1. SnCuNa2Br6 in #146: r2SCAN+rVV10 DOS at the Fermi level (SOC included) 0.22 per eV per atom
2. Pb3ZnLa5 in #193: DFT-r2SCAN total spin magnetization with SOC 2.44 μB per formula unit
3. TiHf2N in #71: DFT-r2SCAN ΔHf -1.02 eV per atom
4. In2ZnPtBa in #129: DFT-r2SCAN energy width ΔE of the hyperbolic window 0.00 eV, average interband contribution to Im(ε) in the 800–2500 nm range 32